Computed values

## Al$_2$AsSb [No. 115]
revTPSS results
unit-cell volume (4 atoms): 104.5 Å³

## CsCl-type LiAu
PBEsol results
remark: doubtful
conventional cell volume (Z = 1): 28.61 Å³

## La3Ni4Sn4 [Immm]
r2SCAN results
volume of the conventional unit cell: 500.7 Å³
number of formula units Z: 2
volume per atom: 22.76 Å³

## Ga$_3$P$_2$As [No. 156]
LDA results
volume of the unit cell: 124.8 Å³
number of formula units Z: 1

## Pb$_3$LaTa$_3$O$_{12}$ [No. 160]
AM05 results
conventional cell volume (hexagonal axes): 752.0 Å³
number of atoms in the cell: 57

## InGaSeTe [No. 187]
PBE+D3(BJ) results
conventional cell volume: 236.2 Å³
number of formula units Z: 2

## NaLaSn2O6 [P4/mmm]
PBEsol results
unit-cell volume (10 atoms): 132.1 Å³
volume per atom: 13.21 Å³

## BeB2O4 [P2/c]
r²SCAN+rVV10 results
volume of the conventional unit cell: 148.5 Å³
number of atoms in the cell: 14

## Magnéli phase Ti$_9$O$_{17}$
r2SCAN results
volume of the unit cell: 546.5 Å³
number of formula units Z: 2

## CaMg6Zr [P-6m2]
r2SCAN results
cell volume: 191.0 Å³
number of formula units Z: 1

## NaMnO$_2$ [No. 148]
r²SCAN+U results
unit-cell volume (hexagonal axes): 781.9 Å³
number of formula units Z: 18
volume per atom: 10.86 Å³

## Hf$_3$Ni$_2$IrAl$_3$ [No. 189]
r2SCAN results
volume of the conventional unit cell: 288.0 Å³
number of formula units Z: 2